rhombohedral AlCuPdLa in R3m, no. 160; r²SCAN; mean atoms-in-molecules (AIM) charge on La 1.49 e; mean atoms-in-molecules (AIM) charge on Pd -1.78 e; mean atoms-in-molecules (AIM) charge on Cu -0.92 e; mean atoms-in-molecules (AIM) charge on Al 1.21 e
trigonal GaB3As3P in P3m1, no. 156; r²SCAN; atomic volume 15.2 A^3/atom
cubic SnFe4Ti in F-43m, no. 216, (100) surface, outermost layer 2 Fe, subsurface Ti; r²SCAN; work function Φ 4.15 eV
orthorhombic Ca3SrTe4 in Cmmm, no. 65, at 300 K; r2SCAN+rVV10; wavenumber below which modes carry 50% of the heat in a polycrystal with 100 nm grains 61 1/cm; wavenumber below which modes carry 90% of the heat in a polycrystal with 100 nm grains 100 1/cm
Fm-3m K2SiF6(110) on R-3m RbNdO2(10-14); r2SCAN+rVV10; work per unit area to separate the interface into two free surfaces 0.332 J/m2; shortest nearest-neighbor distance across the interface 2.59 Å; dipole-induced potential shift at the interface 0.540 eV
tetragonal TiLaPO in P4/nmm, no. 129; r²SCAN; second-order elastic constant C11 163 GPa; second-order elastic constant C12 69.3 GPa; second-order elastic constant C13 55.1 GPa; second-order elastic constant C33 126 GPa; second-order elastic constant C44 34.1 GPa; second-order elastic constant C66 59.1 GPa
mawsonite (SnFe2Cu6S8); r²SCAN; ΔE_f -0.45 eV atom⁻¹
monoclinic GaAl3Ru2 in C2, no. 5; PBEsol; ΔE_f -0.62 eV atom⁻¹
β-Ni3Sb in Fm-3m, no. 225; r²SCAN; density of states at the Fermi level with spin-orbit coupling 0.61 per eV per atom
monoclinic SnCoLa2O6 in P2_1/c, no. 14; HSE06; calculated E_gap 4.31 eV
orthorhombic Zn2Ir3Ti in Cmmm, no. 65; r²SCAN; N(E_F) 0.18 per eV per atom
triclinic MnMg2SbO6 in P1, no. 1; HSE06; electronic contribution to the dielectric constant 3.98; refractive index (RI) 1.99; n_max − n_min 0.135; R (below E_g) 0.110; optical polarizability 12.6 Å³ per formula unit